Simulation summary

HSEsol gives KSnCl3 (potassium trichlorostannate) (space group Pm-3m, no. 221) a computed Eg (direct) of 1.01 eV, a computed band gap with SOC of 0.63 eV, a crystallographic density Dx of 2.65 g/cc and an energy relative to competing phases of 83 meV atom⁻¹.